Computed values

PET-OMAD-S (machine-learned potential) predicts that cubic YTi3N4 [Pm-3m] has an isotropically averaged linear thermal expansion coefficient (TEC) at 300 K of 8.107 ×10⁻⁶ K⁻¹, an average Grüneisen parameter at 300 K of 1.963, a heat capacity Cp at 300 K of 157.20 J/(mol K) and an entropy at 298.15 K of 139.60 J/(mol K).
PET-OMAD-S (machine-learned potential) gives cubic BeAu [Pm-3m] an isotropically averaged linear thermal expansion coefficient (TEC) at 300 K of 17.81 ×10⁻⁶ K⁻¹, an average Grüneisen parameter at 300 K of 2.746, a heat capacity Cp at 300 K of 47.16 J/(mol K) and an entropy at 298.15 K of 70.44 J/(mol K).